We ran r2SCAN+rVV10 on hexagonal BaCl2 and found that its bulk modulus is 40 GPa. Measurements on BaCl2 (Pnma) find a bulk modulus of 47.2 GPa.
We ran r2SCAN+U on Eu2Mo2O7 (R-3m) and found that its states at the Fermi level is 0.69 per eV per atom.